Calculated properties

BaSn4Sb2 [R-3m]
functional: r2SCAN+rVV10
states at Fermi level with spin-orbit coupling: 0.35 per eV per atom

IrVTaTi [F-43m]
functional: DFT (r2SCAN)
states at Fermi level with spin-orbit coupling: 0.64 per eV per atom
cohesive energy with spin-orbit coupling: 6.36 eV/atom

PtBa3As [P2_1/c]
functional: r2SCAN+rVV10
states at Fermi level with spin-orbit coupling: 0.48 per eV per atom

WV4Nb [F-43m]
functional: DFT (r2SCAN)
states at Fermi level with spin-orbit coupling: 0.27 per eV per atom
cohesive energy with spin-orbit coupling: 5.49 eV/atom

CsNaTlCl6 [Cm]
functional: r2SCAN+rVV10
states at Fermi level with spin-orbit coupling: 0.06 per eV per atom

Sn3Au5Ba2 [Ibam]
functional: DFT (r2SCAN)
states at Fermi level with spin-orbit coupling: 0.44 per eV per atom

Bi2Sc2Rb2S [I4/mmm]
functional: r2SCAN+rVV10
states at Fermi level with spin-orbit coupling: 0.06 per eV per atom

CaAu2Sb2 [P21/m]
functional: r2SCAN+rVV10
states at Fermi level with spin-orbit coupling: 0.18 per eV per atom

MnVHf [Imma]
functional: DFT (r2SCAN)
states at Fermi level with spin-orbit coupling: 0.41 per eV per atom
cohesive energy with spin-orbit coupling: 4.82 eV/atom

Zn2Au2Mg3 [Cmmm]
functional: DFT (r2SCAN)
states at Fermi level with spin-orbit coupling: 0.28 per eV per atom

BiZrCa [P4/nmm]
functional: r2SCAN+rVV10
states at Fermi level with spin-orbit coupling: 0.27 per eV per atom

Sr2Au4ZnSn3 [P-4m2]
functional: DFT (r2SCAN)
states at Fermi level with spin-orbit coupling: 0.40 per eV per atom

Ca7Tl3N2 [Cmmm]
functional: DFT (r2SCAN)
states at Fermi level with spin-orbit coupling: 0.48 per eV per atom

Bi4AuRh [C2/c]
functional: r2SCAN+rVV10
states at Fermi level with spin-orbit coupling: 0.38 per eV per atom

Bi3AsTe3 [P21/m]
functional: r2SCAN+rVV10
states at Fermi level with spin-orbit coupling: 0.10 per eV per atom

Ga5PtCo4 [P4/mmm]
functional: DFT (r2SCAN)
states at Fermi level with spin-orbit coupling: 0.33 per eV per atom

Ba2CaPt4Ga3 [P-4m2]
functional: DFT (r2SCAN)
states at Fermi level with spin-orbit coupling: 0.53 per eV per atom

SnGa6La2 [P-3m1]
functional: DFT (r2SCAN)
states at Fermi level with spin-orbit coupling: 0.37 per eV per atom

PuInNa2Te4 [P2/m]
functional: r2SCAN+rVV10
states at Fermi level with spin-orbit coupling: 0.18 per eV per atom

Ti3WZn2 [P4/mmm]
functional: DFT (r2SCAN)
states at Fermi level with spin-orbit coupling: 0.72 per eV per atom
cohesive energy with spin-orbit coupling: 4.25 eV/atom

Nb2CrTe6 [P-1]
functional: r2SCAN+rVV10
states at Fermi level with spin-orbit coupling: 0.38 per eV per atom

GaPt12Fe3 [P4/mmm]
functional: DFT (r2SCAN)
states at Fermi level with spin-orbit coupling: 0.72 per eV per atom

RhPt3Ba2O12 [R-3m]
functional: DFT (r2SCAN)
states at Fermi level with spin-orbit coupling: 0.44 per eV per atom

MnSbO4 [Cm]
functional: r2SCAN+U
states at Fermi level with spin-orbit coupling: 0.05 per eV per atom

Sc3HfNi2 [Pmc21]
functional: DFT (r2SCAN)
states at Fermi level with spin-orbit coupling: 0.89 per eV per atom
cohesive energy with spin-orbit coupling: 4.86 eV/atom

Sc6Zn5Sn [Cmmm]
functional: DFT (r2SCAN)
states at Fermi level with spin-orbit coupling: 0.77 per eV per atom

Re3Pr2Si5 [P4/mnc]
functional: DFT (r2SCAN)
states at Fermi level with spin-orbit coupling: 0.38 per eV per atom

TaSnO3 [C2]
functional: DFT (r2SCAN)
states at Fermi level with spin-orbit coupling: 0.00 per eV per atom

PtYP [P-6m2]
functional: DFT (r2SCAN)
states at Fermi level with spin-orbit coupling: 0.36 per eV per atom
cohesive energy with spin-orbit coupling: 5.71 eV/atom

Zn6AuPt2 [Immm]
functional: DFT (r2SCAN)
states at Fermi level with spin-orbit coupling: 0.28 per eV per atom

Sn4NiY2 [Amm2]
functional: DFT (r2SCAN)
states at Fermi level with spin-orbit coupling: 0.37 per eV per atom

barium iridate (BaIrO3) [C2/c]
functional: DFT (r2SCAN)
states at Fermi level with spin-orbit coupling: 0.48 per eV per atom